DFT results

crystal, space group, case, theory, remark, result
Cu3AsSe2S2, "C2, #5", mobile electrons, r²SCAN + spin-orbit coupling, "The undoped crystal's own electrons and holes change the coefficient by 10 μV/K or more up to 10²⁰ per cm³ at 300 K, up to 10²¹ at 600 K and up to 10²¹ at 900 K, and the second set's often at heavier doping and lower temperature too. Those values, of which some even have their sign reversed, hang on the overlap, and on giving electrons and holes the same relaxation time. r2SCAN can close a real gap. HSE06 gives these bands a gap of 0.21 eV", highest power factor over relaxation time (300 K) 2.1 ×10¹⁰ W/(m K² s); highest power factor over relaxation time (600 K) 4.3 ×10¹⁰ W/(m K² s); highest power factor over relaxation time (900 K) 2.2 ×10¹⁰ W/(m K² s)
HgP2, "Pna21, #33", mobile electrons, HSE06 + spin-orbit coupling, -, highest power factor over relaxation time (300 K) 15 ×10¹⁰ W/(m K² s); highest power factor over relaxation time (600 K) 37 ×10¹⁰ W/(m K² s); highest power factor over relaxation time (900 K) 60 ×10¹⁰ W/(m K² s)
ordered Hg0.5Zn0.5Se, "Pmn21, #31", p-type carriers, r²SCAN + spin-orbit coupling, "The undoped crystal's own electrons and holes change the coefficient by 10 μV/K or more up to 10¹⁸ per cm³ at 600 K and up to 10¹⁹ at 900 K, and the second set's often at heavier doping and lower temperature too. Those values, of which some even have their sign reversed, hang on the gap, and on giving electrons and holes the same relaxation time. r2SCAN usually makes a gap too narrow. HSE06 gives these bands a gap of 0.81 eV", "highest power factor over relaxation time (with a coefficient of at least 100 microvolt per K, 600 K) 11 ×10¹⁰ W/(m K² s); highest power factor over relaxation time (with a coefficient of at least 100 microvolt per K, 900 K) 22 ×10¹⁰ W/(m K² s)"
C2H3CuN4, "P21/c, #14", mobile electrons, HSE06 + spin-orbit coupling, -, highest power factor over relaxation time (300 K) 9.5 ×10¹⁰ W/(m K² s); highest power factor over relaxation time (600 K) 18 ×10¹⁰ W/(m K² s); highest power factor over relaxation time (900 K) 25 ×10¹⁰ W/(m K² s)